Calculated properties

According to HSE06 + SOC, the Si1−xGex (x = 0.46875)/Si1−xSnx (x = 0.0625) interface on a (001) Si substrate has a conduction band step from Si0.53125Ge0.46875 to Si0.9375Sn0.0625 of -0.187 eV, a valence band step from Si0.9375Sn0.0625 to Si0.53125Ge0.46875 of 0.233 eV, a computed Eg(Si0.53125Ge0.46875) of 0.799 eV and a computed Eg(Si0.9375Sn0.0625) of 0.846 eV. At the HSE06 + SOC level, the InAs/In0.25Al0.75As0.4375Sb0.5625 interface on a (001) In0.75Al0.25As substrate shows a conduction band step from InAs to In0.25Al0.75As0.4375Sb0.5625 of 1.26 eV, a valence band step from In0.25Al0.75As0.4375Sb0.5625 to InAs of -0.0845 eV, a computed Eg(InAs) of 0.316 eV and a computed Eg(In0.25Al0.75As0.4375Sb0.5625) of 1.49 eV. At the HSE06 + SOC level, the In0.875Ga0.125P0.4375Sb0.5625/InP1−xSbx (x = 0.25) interface on a (001) GaSb substrate shows a conduction band step from In0.875Ga0.125P0.4375Sb0.5625 to InP0.75Sb0.25 of -0.135 eV, a valence band step from InP0.75Sb0.25 to In0.875Ga0.125P0.4375Sb0.5625 of 0.318 eV, a computed Eg(In0.875Ga0.125P0.4375Sb0.5625) of 0.439 eV and a computed Eg(InP0.75Sb0.25) of 0.622 eV. At the HSE06 + SOC level, the AlAs1−xPx (x = 0.375)/AlAs interface on a (110) GaAs substrate shows a conduction band step from AlAs0.625P0.375 to AlAs of 0.118 eV, a valence band step from AlAs to AlAs0.625P0.375 of -0.135 eV, a computed Eg(AlAs0.625P0.375) of 1.986 eV and a computed Eg(AlAs) of 1.969 eV. According to HSE06 + SOC, the AlSb/AlxGa1−xSb (x = 0.5625) interface on a (001) InAs substrate has a conduction band step from AlSb to Al0.5625Ga0.4375Sb of 0.005 eV, a valence band step from Al0.5625Ga0.4375Sb to AlSb of -0.201 eV, a computed Eg(AlSb) of 1.419 eV and a computed Eg(Al0.5625Ga0.4375Sb) of 1.224 eV. At the HSE06 + SOC level, the GaAs/In0.25Al0.375Ga0.375As0.8125P0.1875 interface on a (001) GaAs substrate shows a conduction band step from GaAs to In0.25Al0.375Ga0.375As0.8125P0.1875 of 0.199 eV, a valence band step from In0.25Al0.375Ga0.375As0.8125P0.1875 to GaAs of 0.202 eV, a computed Eg(GaAs) of 1.30 eV and a computed Eg(In0.25Al0.375Ga0.375As0.8125P0.1875) of 1.71 eV. At the HSE06 + SOC level, the InxAl1−xP (x = 0.9375)/InxGa1−xAs (x = 0.5625) interface on a (110) InP substrate shows a conduction band step from In0.9375Al0.0625P to In0.5625Ga0.4375As of -0.379 eV, a valence band step from In0.5625Ga0.4375As to In0.9375Al0.0625P of -0.481 eV, a computed Eg(In0.9375Al0.0625P) of 1.468 eV and a computed Eg(In0.5625Ga0.4375As) of 0.608 eV. According to HSE06 + SOC, the GaSb/InAs1−xSbx (x = 0.125) interface on a (001) GaSb substrate has a conduction band step from GaSb to InAs0.875Sb0.125 of -0.870 eV, a valence band step from InAs0.875Sb0.125 to GaSb of 0.416 eV, a computed Eg(GaSb) of 0.589 eV and a computed Eg(InAs0.875Sb0.125) of 0.135 eV.